Computed values

## LaOBr (space group P4/nmm, tetragonal), mobile holes (h⁺)
HSE06 + SOC results
Seebeck coefficient S at T = 300 K and doping concentration 1e+18 cm⁻³: 567 μV K⁻¹
Seebeck coefficient S at T = 300 K and doping concentration 1e+19 cm⁻³: 374 μV K⁻¹
Seebeck coefficient S at T = 300 K and doping concentration 1e+20 cm⁻³: 210 μV K⁻¹
Seebeck coefficient S at T = 300 K and doping concentration 1e+21 cm⁻³: 89 μV K⁻¹

## RbAlAs₂O₇ (space group P-1, triclinic), mobile holes (h⁺)
r²SCAN + SOC results
remark: The holes are so heavy that they may hop rather than move in bands, which the calculation assumes
Seebeck coefficient S at T = 300 K and doping concentration 1e+18 cm⁻³: 719 μV K⁻¹
Seebeck coefficient S at T = 300 K and doping concentration 1e+19 cm⁻³: 521 μV K⁻¹
Seebeck coefficient S at T = 300 K and doping concentration 1e+20 cm⁻³: 323 μV K⁻¹
Seebeck coefficient S at T = 300 K and doping concentration 1e+21 cm⁻³: 130 μV K⁻¹

## GaSe (space group P-6m2, hexagonal), mobile holes (h⁺)
r²SCAN + SOC results
Seebeck coefficient S at T = 300 K and doping concentration 1e+18 cm⁻³: 432 μV K⁻¹
Seebeck coefficient S at T = 300 K and doping concentration 1e+19 cm⁻³: 239 μV K⁻¹
Seebeck coefficient S at T = 300 K and doping concentration 1e+20 cm⁻³: 85 μV K⁻¹

## InNb₃O₉ (space group P2₁, monoclinic), mobile holes (h⁺)
r²SCAN + SOC results
remark: The holes are so heavy that they may hop rather than move in bands, which the calculation assumes
Seebeck coefficient S at T = 300 K and doping concentration 1e+18 cm⁻³: 766 μV K⁻¹
Seebeck coefficient S at T = 300 K and doping concentration 1e+19 cm⁻³: 568 μV K⁻¹
Seebeck coefficient S at T = 300 K and doping concentration 1e+20 cm⁻³: 370 μV K⁻¹
Seebeck coefficient S at T = 300 K and doping concentration 1e+21 cm⁻³: 177 μV K⁻¹

## LiLa₂TaO₆ (space group P2₁/c, monoclinic), conduction-band electrons
r²SCAN + SOC results
Seebeck coefficient S at T = 300 K and doping concentration 1e+18 cm⁻³: -659 μV K⁻¹
Seebeck coefficient S at T = 300 K and doping concentration 1e+19 cm⁻³: -461 μV K⁻¹
Seebeck coefficient S at T = 300 K and doping concentration 1e+20 cm⁻³: -270 μV K⁻¹
Seebeck coefficient S at T = 300 K and doping concentration 1e+21 cm⁻³: -111 μV K⁻¹

## Ge2AsS2 (space group C2/m), electrons
HSE06 + SOC results
Seebeck coefficient S at T = 300 K and doping concentration 1e+18 cm⁻³: 5 μV K⁻¹
Seebeck coefficient S at T = 300 K and doping concentration 1e+19 cm⁻³: 5 μV K⁻¹
Seebeck coefficient S at T = 300 K and doping concentration 1e+20 cm⁻³: 5 μV K⁻¹
Seebeck coefficient S at T = 300 K and doping concentration 1e+21 cm⁻³: 8 μV K⁻¹

## SrSbSe₂F (space group P4/nmm, tetragonal), mobile holes (h⁺)
HSE06 + SOC results
Seebeck coefficient S at T = 300 K and doping concentration 1e+19 cm⁻³: 127 μV K⁻¹
Seebeck coefficient S at T = 300 K and doping concentration 1e+20 cm⁻³: 36 μV K⁻¹

## Be₂TeSe (space group P-4m2, tetragonal), conduction-band electrons
r²SCAN + SOC results
Seebeck coefficient S at T = 300 K and doping concentration 1e+18 cm⁻³: -363 μV K⁻¹
Seebeck coefficient S at T = 300 K and doping concentration 1e+19 cm⁻³: -178 μV K⁻¹
Seebeck coefficient S at T = 300 K and doping concentration 1e+20 cm⁻³: -67 μV K⁻¹

## Ag₂PdP₂O₇ (space group C2/c, monoclinic), mobile holes (h⁺)
r²SCAN + SOC results
remark: The undoped crystal's own electrons and holes change the coefficient by 10 μV/K or more up to 10¹⁸ per cm³ at 900 K, and the second set's often at heavier doping and lower temperature too. Those values hang on the gap, and on giving electrons and holes the same relaxation time. r2SCAN usually makes a gap too narrow. HSE06 gives these bands a gap of 3.13 eV
Seebeck coefficient S at T = 300 K and doping concentration 1e+18 cm⁻³: 642 μV K⁻¹
Seebeck coefficient S at T = 300 K and doping concentration 1e+19 cm⁻³: 445 μV K⁻¹
Seebeck coefficient S at T = 300 K and doping concentration 1e+20 cm⁻³: 256 μV K⁻¹
Seebeck coefficient S at T = 300 K and doping concentration 1e+21 cm⁻³: 105 μV K⁻¹

## BaSn₂F₆ (space group C2/c, monoclinic), mobile holes (h⁺)
HSE06 + SOC results
Seebeck coefficient S at T = 300 K and doping concentration 1e+18 cm⁻³: 682 μV K⁻¹
Seebeck coefficient S at T = 300 K and doping concentration 1e+19 cm⁻³: 484 μV K⁻¹
Seebeck coefficient S at T = 300 K and doping concentration 1e+20 cm⁻³: 287 μV K⁻¹
Seebeck coefficient S at T = 300 K and doping concentration 1e+21 cm⁻³: 107 μV K⁻¹

## KMgSb (space group P4/nmm, tetragonal), conduction-band electrons
HSE06 + SOC results
Seebeck coefficient S at T = 300 K and doping concentration 1e+18 cm⁻³: -375 μV K⁻¹
Seebeck coefficient S at T = 300 K and doping concentration 1e+19 cm⁻³: -188 μV K⁻¹
Seebeck coefficient S at T = 300 K and doping concentration 1e+20 cm⁻³: -66 μV K⁻¹
Seebeck coefficient S at T = 300 K and doping concentration 1e+21 cm⁻³: -45 μV K⁻¹

## Ba4OBr6 (space group P63mc), holes
r²SCAN + SOC results
remark: The holes are so heavy that they may hop rather than move in bands, which the calculation assumes
Seebeck coefficient S at T = 300 K and doping concentration 1e+18 cm⁻³: 732 μV K⁻¹
Seebeck coefficient S at T = 300 K and doping concentration 1e+19 cm⁻³: 534 μV K⁻¹
Seebeck coefficient S at T = 300 K and doping concentration 1e+20 cm⁻³: 337 μV K⁻¹
Seebeck coefficient S at T = 300 K and doping concentration 1e+21 cm⁻³: 148 μV K⁻¹

## Zr₂NiRuBi₂ (space group I-42d, tetragonal), conduction-band electrons
HSE06 + SOC results
Seebeck coefficient S at T = 300 K and doping concentration 1e+18 cm⁻³: -488 μV K⁻¹
Seebeck coefficient S at T = 300 K and doping concentration 1e+19 cm⁻³: -293 μV K⁻¹
Seebeck coefficient S at T = 300 K and doping concentration 1e+20 cm⁻³: -122 μV K⁻¹
Seebeck coefficient S at T = 300 K and doping concentration 1e+21 cm⁻³: -34 μV K⁻¹

## La₃(BO₃)S₃ (space group P-1, triclinic), mobile holes (h⁺)
HSE06 + SOC results
Seebeck coefficient S at T = 300 K and doping concentration 1e+18 cm⁻³: 513 μV K⁻¹
Seebeck coefficient S at T = 300 K and doping concentration 1e+19 cm⁻³: 319 μV K⁻¹
Seebeck coefficient S at T = 300 K and doping concentration 1e+20 cm⁻³: 151 μV K⁻¹
Seebeck coefficient S at T = 300 K and doping concentration 1e+21 cm⁻³: 38 μV K⁻¹

## enargite-type Cu₃SbS₄, mobile holes (h⁺)
r²SCAN + SOC results
remark: The undoped crystal's own electrons and holes change the coefficient by 10 μV/K or more up to 10²⁰ per cm³ at 300 K, up to 10²⁰ at 600 K and up to 10²¹ at 900 K, and the second set's often at heavier doping and lower temperature too. Those values, of which some even have their sign reversed, hang on the gap, and on giving electrons and holes the same relaxation time. r2SCAN usually makes a gap too narrow. HSE06 gives these bands a gap of 0.49 eV
Seebeck coefficient S at T = 300 K and doping concentration 1e+18 cm⁻³: -85 μV K⁻¹
Seebeck coefficient S at T = 300 K and doping concentration 1e+19 cm⁻³: -25 μV K⁻¹
Seebeck coefficient S at T = 300 K and doping concentration 1e+20 cm⁻³: 160 μV K⁻¹
Seebeck coefficient S at T = 300 K and doping concentration 1e+21 cm⁻³: 67 μV K⁻¹

## AgMg₂GaSe₄ (space group I-42m, tetragonal), mobile holes (h⁺)
r²SCAN + SOC results
Seebeck coefficient S at T = 300 K and doping concentration 1e+18 cm⁻³: 626 μV K⁻¹
Seebeck coefficient S at T = 300 K and doping concentration 1e+19 cm⁻³: 431 μV K⁻¹
Seebeck coefficient S at T = 300 K and doping concentration 1e+20 cm⁻³: 259 μV K⁻¹
Seebeck coefficient S at T = 300 K and doping concentration 1e+21 cm⁻³: 124 μV K⁻¹